crystal; space group; system; functional; calculated band gap Eg [eV]
PbScO2F; P4mm; -; DFT-HSE06; 3.6
rhombohedral lithium rhodium selenide (LiRhSe2); #166; -; DFT (LDA); 0.5
cubic intermetallic WCo3; #221; -; DFT-r2SCAN; 0.0
monoclinic Ba6 F25 In4 N1 O1; #6; -; DFT-HSE06; 3.1
orthorhombic cesium calcium selenide (Cs2CaSe2); #72; -; r2SCAN+rVV10; 2.8
monoclinic barium europium chloride (Ba2EuCl7); #14; -; DFT-HSE06; 1.9
monoclinic strontium cerium uranium arsenide (Sr3Ce2UAs6); #12; -; DFT-HSE06; 0.0
orthorhombic intermetallic VNbMo6; #38; -; DFT-r2SCAN; 0.0
monoclinic intermetallic Sc4IrAu2In; #12; -; HISS+SOC; 0.0
rhombohedral Cl1 F6 Rb1; #166; same cell size and shape as RbBrF6; DFT-PBEsol; 3.5
In2Ga2P2AsSb; C2; 1 + 1 superlattice; DFT-PBEsol; 0.2
tetragonal Cd2 Ge1 N4 Si1; #121; (001) plane strained biaxially by +3%, remaining dimensions unchanged; MS-B86bl; 0.3
monoclinic titanium zirconium silicide (TiZrSi2); #12; -; DFT-HSE06; 0.0
cubic zinc sulfate; #216; -; DFT-r2SCAN; 5.3
NiBi4; P4/nbm; -; DFT-HSE06; 0.0
trigonal Cl2 H2 Mg1 Ni1 O2; #156; -; DFT-HSE06; 4.5